Task: estimate the PBE result for Cs2Au in Pnma.
Answer: density 4.80 g/cm³, energy above competing phases 18 meV/atom, cohesive energy 1.69 eV/atom and states at Fermi level 1.03 per eV per atom

Q: What does r2SCAN+U give for MnNiCu₂O₆ in R3?
A: The density is 5.94 g/cm³.

Task: estimate the r²SCAN result for ordered CrAs₀.₅P₁.₅ in C2/m.
Answer: density 4.78 g/cm³, energy above competing phases 39 meV/atom and cohesive energy 3.70 eV/atom

Task: estimate the r²SCAN result for Nb₇BaO₉ in P4/mmm.
Answer: density 7.04 g/cm³, energy above competing phases -3 meV/atom, cohesive energy 6.79 eV/atom and states at Fermi level 0.21 per eV per atom

Q: What does r²SCAN give for O'3-NaNiO2 in C2/m?
A: The density is 4.83 g/cm³ and the cohesive energy is 4.26 eV/atom.
Measurements on NaNiO2 (C2/m) find a density of 4.72 g/cm³ (monoclinic low-temperature form).

Q: What does r²SCAN give for Li3V2B6 in P-6m2?
A: The density is 2.74 g/cm³, the cohesive energy is 5.17 eV/atom and the states at Fermi level is 0.29 per eV per atom.

Q: What does r²SCAN give for CdHg₂MgS₄ in P-4m2?
A: The density is 5.53 g/cm³, the energy above competing phases is 27 meV/atom and the cohesive energy is 2.66 eV/atom.

Q: What does r²SCAN give for ScFe4Si2 in Pnnm?
A: The density is 5.84 g/cm³, the energy above competing phases is 20 meV/atom, the cohesive energy is 4.96 eV/atom and the states at Fermi level is 0.49 per eV per atom.

Q: What does r²SCAN give for PdBa₂TeO₆ in Fm-3m?
A: The density is 7.06 g/cm³ and the cohesive energy is 4.65 eV/atom.

Task: estimate the r²SCAN result for NiTiP in Pnma.
Answer: density 6.19 g/cm³, energy above competing phases -111 meV/atom, cohesive energy 5.37 eV/atom and states at Fermi level 0.62 per eV per atom

Q: What does r2SCAN+rVV10 give for MnCuRbTe₂ in Cmme?
A: The density is 5.44 g/cm³, the energy above competing phases is -7 meV/atom and the cohesive energy is 3.41 eV/atom.

Q: What does PBE give for PtY in Pm-3m?
A: The density is 11.00 g/cm³, the cohesive energy is 6.06 eV/atom and the states at Fermi level is 0.54 per eV per atom.

Q: What does r²SCAN give for ZnCo₂Mn₃Sb₃ in Imm2?
A: The density is 7.45 g/cm³, the energy above competing phases is 69 meV/atom, the cohesive energy is 3.26 eV/atom and the states at Fermi level is 0.30 per eV per atom.

Task: estimate the r²SCAN result for AlCuTi in P6₃/mmc.
Answer: density 5.25 g/cm³, cohesive energy 4.39 eV/atom and states at Fermi level 0.63 per eV per atom

Q: What does r²SCAN give for CaCs₂Br₄ in I4/mmm?
A: The density is 3.57 g/cm³, the energy above competing phases is -1 meV/atom and the cohesive energy is 3.45 eV/atom.

Task: estimate the r2SCAN+U result for CrRb₂F₄ in Cmce.
Answer: density 3.93 g/cm³